| Formula | Symmetry | Functional | Result | experiment |
|---|---|---|---|---|
| Ca3PbGa4O10 | P1 | PBEsol | density 5.694 g/cm³; mean distance to the nearest neighbour 1.986 Å; lattice constant a 5.425 Å; lattice constant b 5.623 Å; lattice constant c 8.262 Å; mean distance from Ca to its 7 nearest neighbours 2.440 Å | - |
| non-crystalline 66.3SiO2-12.4La2O3-21.3SrO (mol%) | - | a learned potential | density 3.715 g/cm³; number density 66.439 atoms/nm³; mean coordination of the cations 5.232 | - |
| MgS | P63mc | r2SCAN | density 2.062 g/cm³; mean distance to the nearest neighbour 2.451 Å; lattice constant a 4.006 Å; lattice constant c 52.23 Å; mean distance from the Mg site to its 4 nearest neighbours 2.452 Å | MgS (cubic, Fm-3m): density 2.68 g/cm³ (theoretical density) |
| LiHg2TlSe4 | I-42m | r2SCAN | density 6.778 g/cm³; mean distance to the nearest neighbour 2.597 Å; lattice constant a 6.107 Å; lattice constant c 12.20 Å; mean distance from Se to its 4 nearest neighbours 2.644 Å | - |